Computed values

- Sc2TiAlO6 (P4/mmm): MACE-MPA-0 (machine-learned potential) unit cell volume 107.1 Å³, number of atoms in the cell 10
- Mg2Co3Ni3C2 (P-4m2): PBEsol volume of the unit cell 105.2 Å³, number of formula units Z 1